Formula  Space group  System  Functional  Remark  Result
Mo5Sb4  I4/m  -  DFT (r2SCAN)  -  states at the Fermi level per eV per atom of its element (Mo 4d) 0.87; states at the Fermi level per eV per atom of its element (Sb 5s) 0.019; states at the Fermi level per eV per atom of its element (Sb 5p) 0.11
V3O5F3  Cc  -  r2SCAN+U  -  energy above hull 47 meV/atom; density 3.85 g/cm³
bilayer with Mo0.5W0.5Te2 on top of PtSe2  -  -  r2SCAN+rVV10 with HSE06 band edges  this method failed a lab check: barrier for holes  hole barrier from the lower sheet into the upper -0.782 eV
KCuHfS3  Cmcm  at 300 K  DFT (r2SCAN)  -  lattice thermal conductivity 3.0 W/(m K); isotopically pure lattice thermal conductivity 3.0 W/(m K); lattice thermal conductivity in 100 nm grains 2.3 W/(m K); lattice thermal diffusivity 1.6 mm²/s; isochoric heat capacity 1.79 MJ/(m³ K); heat capacity weighted anharmonic linewidth percent of frequency 2.6